According to r²SCAN, Ta10Ga6B (#162) has an interband ε_2 at 0.5 eV of 51, an interband ε_2 at 0.75 eV of 43, an interband ε_2 at 1 eV of 32, an interband ε_2 at 1.25 eV of 24, an interband ε_2 at 1.5 eV of 21 and an interband ε_2 at 2 eV of 24.